Computed values

When AuSiSb (Cc, monoclinic) is calculated with r2SCAN+D4, the net magnetic moment is 0.00 μB per formula unit.